Computed values

1. K2CaHfS4 (P2/m): HSE06 average Hf-site bond length (6 nearest neighbors) 2.597 angstrom